Formula & Symmetry & Case & Theory & Remark & Result \\
\hline
MgMoF5 & P21/c & - & r²SCAN+U & - & formation energy relative to the convex hull 75 meV per atom; volumetric mass density 3.84 g/cc \\
BaCaN4 & C2 & -3% (001) biaxial strain, out-of-plane dimension fixed & r²SCAN & - & frequency of the lowest Γ-point optical mode (negative values denote imaginary frequencies) 133.4 cm⁻¹ \\
MgIrPtB & Amm2 & - & r²SCAN & - & real relative permittivity (n² − k²) at 633 nm 2.3; imaginary part of the dielectric function at 633 nm 21 \\
BaZrSi2O7 & P21/c & at 600 K & r²SCAN & - & κL along a in a single 100 nm grain 1.7 W/(m·K); κL ∥ b (within one 100 nm grain) 1.4 W/(m·K); lattice contribution to the thermal conductivity along c within one grain of size 100 nm 1.6 W/(m·K) \\
Mg3RhAl3Si2 & P-62m & - & r²SCAN & - & density of states at the Fermi level 0.42 per eV per atom \\
IrMoO5 & Amm2 & P = 2 GPa & GGA-PBEsol & - & atomic volume 12.8 Å³ per atom \\
Cs2SnCl3Br (1 0 0) & I4mm & 13.7 Å thick layer & HISS+SOC & - & surface electron affinity (EA) 2.41 eV \\
Ca3Au3Si & C2/m & - & r²SCAN & - & real relative permittivity (n² − k²) at 633 nm -4.1; imaginary part of the dielectric function at 633 nm 12 \\
Sc4LiCu & Cmmm & - & GGA-PBEsol & - & ΔHf 0.01 eV per atom \\
MgZrAg2 & P4/mmm & - & r²SCAN & - & distance between the nearest magnesium and silver atoms 2.85 Å; distance between the nearest zirconium and silver atoms 3.01 Å \\
NaLiFe2Si4O12 & C2 & - & HSE & - & calculated smallest direct gap 4.03 eV \\
In4P2BiSb & P-4m2 & - & r²SCAN & - & ΔHf -0.20 eV per atom \\
Ca3GaN3 & P4/mmm & - & HSEsol & - & frequency of the lowest Γ-point optical mode (negative values denote imaginary frequencies) 111.7 cm⁻¹ \\
MnAuZn3 & Cmcm & - & r²SCAN & - & calculated band gap 0.00 eV \\
Ni2Al2O5 & P21/m & - & r²SCAN+U & - & atomic volume 9.3 Å³ per atom \\
LaAg5Se4 & C2/m & -0.8% equibiaxial strain in (100) & SG4 & - & energy difference ΔE with respect to the unstrained lattice 0.455 meV per atom; average in-plane stress (σxx + σyy)/2 (tensile > 0) -0.411 GPa \\
BaSi7P10 & P1 & missing Si atom, Wyckoff site 1a, (x, y, z) = (0.49, 0.64, 0.52), atomic chemical potentials minimizing the defect formation energy & r²SCAN with HSE06 band edges & further charges may be stable & E_f(q = +2, EF = E_VBM) 1.24 eV; E_f(q = +1, EF = E_VBM) 2.02 eV; E_f(q = 0, EF = E_VBM) 1.48 eV; E_f(q = -1, EF = E_VBM) 2.85 eV; E_f(q = -2, EF = E_VBM) 3.70 eV; E_f(q = -3, EF = E_VBM) 5.95 eV \\
V5IrPt4 & P4/mmm & - & r²SCAN & - & DOS at the Fermi level (SOC included) 0.66 per eV per atom; cohesive energy with SOC 5.63 eV per atom \\
PbTe3 & P4/nmm & - & MACE-MPA-0 (machine-learned potential) & - & atomic volume 34.0 Å³ per atom \\
RuAl12 & Im-3 & - & r²SCAN & - & unscreened free-electron (Drude) plasma energy 5.34 eV; lowest plasmon excitation energy 17.02 eV; −ε1/ε2 at 633 nm 0.33; absorptance averaged over the solar spectrum in the opaque limit 29 %; fraction of daylight transmitted by a 10-nm-thick film 8 %; average interband ε₂ between 800 and 2500 nm 60 \\
CrB-type NiB & - & Ga atom occupying a Ni lattice site, 1 of 12 replaced & r²SCAN & - & DOS within ~0.4 eV of EF 0.362 states/eV per atom \\
Pm-3m CuAu3(110) on P-3m1 CaMg2N2(10-11), fit 2 & - & - & r²SCAN+rVV10 & - & minimum atom–atom distance between film and substrate 1.91 Å; interface dipole 2.12 eV \\
Sr4Bi3SbO12 & P-1 & - & r²SCAN & - & net spin moment 0.00 Bohr magnetons per atom \\
Sc5Ni3 & P63/mcm & - & r²SCAN & - & density of states at the Fermi level 0.94 per eV per atom \\
Ir2AgSn4 & R-3m & - & r²SCAN & - & reflectivity for light of wavelength 450 nm 48 %; reflectivity for light of wavelength 550 nm 50 %; reflectivity for light of wavelength 633 nm 51 %; reflectivity for light of wavelength 650 nm 52 % \\
Rh7Pt2 & P-31m & - & PET-MAD-S 1.6 (machine-learned potential) & - & modulus of rigidity (Hill average) 131.2 GPa; VRH-averaged elastic modulus E 333.8 GPa; c11 430.0 GPa; c12 160.9 GPa; c13 139.7 GPa; c33 454.5 GPa \\
Pd12SnSb3 & P4/mmm & - & r²SCAN & - & n(Sb 5s) per atom summed over filled states 1.6; Sb 5s-band center vs. EF (occupied states) -10.14 eV; n(Sb 5p) per atom summed over filled states 3.1; Sb 5p-band center vs. EF (occupied states) -5.05 eV \\
SrLaMnO4 & Cmcm & - & r²SCAN+U & - & G 69.4 GPa; Young's modulus E 180 GPa; Poisson's ratio σ 0.29; volumetric mass density 6.07 g/cc; bulk modulus B 145 GPa; A^U 0.57 \\
BaSrTl4S4 & P2/m & - & DFT-LDA & - & atomic volume 28.2 Å³ per atom \\
BaSi4O9 & P321 & ion: Cu, by: interstitial, directions: 1 & a search for hops corrected in HSE06 (with a learned potential, which alone relaxed some or all structures) & - & HSE06 migration barrier of interstitial Cu along the lowest-energy path 1.30 eV \\
Ba2Zn(P3O9)2(O2)5 & C2/c & - & r²SCAN & - & net spin moment 0.27 Bohr magnetons per atom \\
Ca5Ag2Ga & I4/mcm & - & r²SCAN & - & ΔHf -0.32 eV per atom \\